DFT results

HSE06 predicts that Au₄InSn₃ [#25] has a lowest optical phonon frequency at Γ (imaginary shown as negative) of 32.01 cm⁻¹.
r²SCAN predicts that Pb3CdS2Se2 [R3m] (+1.2% shear strain between [11-20] and [1-100]) has a lowest optical phonon frequency at Γ (imaginary shown as negative) of 35.58 cm⁻¹.
r²SCAN gives Hf₂In₂N [#166] (under 12 GPa pressure) a lowest optical phonon frequency at Γ (imaginary shown as negative) of 59.02 cm⁻¹.
r²SCAN predicts that V7Re [I4/mmm] has a lowest optical phonon frequency at Γ (imaginary shown as negative) of 144.8 cm⁻¹.
HSE06 gives HfPt2 [I4/mmm] a lowest optical phonon frequency at Γ (imaginary shown as negative) of 89.49 cm⁻¹.
PET-OMat-S (machine-learned potential) predicts that LaAu5Zn [I-4m2] has a lowest optical phonon frequency at Γ (imaginary shown as negative) of 26.40 cm⁻¹.
MACE-MPA-0 (machine-learned potential) predicts that AuCuHgSnS₄ [#82] has a lowest optical phonon frequency at Γ (imaginary shown as negative) of -29.86 cm⁻¹.
PET-MAD-S 1.6 (machine-learned potential) gives IrIn6 [P4/mmm] (-3% biaxial strain in the (110) plane) a lowest optical phonon frequency at Γ (imaginary shown as negative) of 36.84 cm⁻¹.
HSE06 gives RbKPdBr4 [Pmmm] a lowest optical phonon frequency at Γ (imaginary shown as negative) of 43.67 cm⁻¹.
PBEsol gives AlGa₃TiO₈ [#8] (under 15 GPa pressure) a lowest optical phonon frequency at Γ (imaginary shown as negative) of 55.50 cm⁻¹, a direction-averaged optical dielectric constant of 4.340 and a n∞ (orientational average) of 2.083.
PBEsol gives Cd₂Hg₂ZnSe₅ [#160] a lowest optical phonon frequency at Γ (imaginary shown as negative) of 19.41 cm⁻¹, a mean phonon thermal conductivity κph at a temperature of 300 K of 1.278 W m-1 K-1, a κL (⊥ c, 300 K) of 1.543 W m-1 K-1 and an isotropic average of the lattice thermal conductivity tensor at 300 K in the absence of isotopic disorder of 1.289 W m-1 K-1.
PET-OMAD-S (machine-learned potential) gives Ca₆SnO₈ [#225] a lowest optical phonon frequency at Γ (imaginary shown as negative) of 124.7 cm⁻¹, a mean phonon thermal conductivity κph at a temperature of 300 K of 6.921 W m-1 K-1 and an isotropic average of the lattice thermal conductivity tensor at 300 K in the absence of isotopic disorder of 6.997 W m-1 K-1.
PET-OMat-S (machine-learned potential) gives SrPdNi4 [P-6m2] a lowest optical phonon frequency at Γ (imaginary shown as negative) of 79.52 cm⁻¹.
r²SCAN gives Ti₂CuPb [#123] a lowest optical phonon frequency at Γ (imaginary shown as negative) of 98.46 cm⁻¹.
PET-OMat-S (machine-learned potential) predicts that CaLaAu₄ [#44] has a lowest optical phonon frequency at Γ (imaginary shown as negative) of 35.99 cm⁻¹.
PBEsol gives Sc₃Al₂GaN₆ [#156] a lowest optical phonon frequency at Γ (imaginary shown as negative) of 78.93 cm⁻¹, a direction-averaged optical dielectric constant of 6.149, a n∞ (orientational average) of 2.480 and a birefringence (ne − no) of -0.016.
PBEsol predicts that ilmenite-type zinc metastannate [#148] has a lowest optical phonon frequency at Γ (imaginary shown as negative) of 113.2 cm⁻¹.
PBEsol gives Nb₅Mo₃ [#123] (under biaxial strain of +2% in the (100) plane, other dimensions fixed) a lowest optical phonon frequency at Γ (imaginary shown as negative) of 47.49 cm⁻¹.
PET-OMat-S (machine-learned potential) predicts that ZnPbTeO6 [P312] has a lowest optical phonon frequency at Γ (imaginary shown as negative) of 105.1 cm⁻¹.
SevenNet-0 (machine-learned potential) predicts that TiTaNiGe₅ [#123] has a lowest optical phonon frequency at Γ (imaginary shown as negative) of -65.28 cm⁻¹.
LDA predicts that AgCuCdGeS₄ [#82] has a lowest optical phonon frequency at Γ (imaginary shown as negative) of 43.82 cm⁻¹.
PBEsol predicts that ZnPbF₆ [#148] has a lowest optical phonon frequency at Γ (imaginary shown as negative) of 108.0 cm⁻¹.
r²SCAN predicts that TaIrCoCu [#216] has a lowest optical phonon frequency at Γ (imaginary shown as negative) of 172.8 cm⁻¹.
PBEsol gives LaPd2Pt2Ag [Imm2] a lowest optical phonon frequency at Γ (imaginary shown as negative) of 61.68 cm⁻¹.